r²SCAN gives FeNi4Pt4 (I4/mmm) a log-log slope of magnetic moment versus volume of 0.67 and a hydrostatic bulk modulus of 226 GPa. r²SCAN predicts that Ca5InAl2 (I4/mcm) has a log-log slope of magnetic moment versus volume of 0.18 and a hydrostatic bulk modulus of 30.0 GPa. r²SCAN gives Mo2Mn3Fe (P63/mmc) a log-log slope of magnetic moment versus volume of 2.51 and a hydrostatic bulk modulus of 161 GPa. r²SCAN predicts that C2Ge2La5 (Pbam) has a log-log slope of magnetic moment versus volume of 0.69 and a hydrostatic bulk modulus of 57.1 GPa.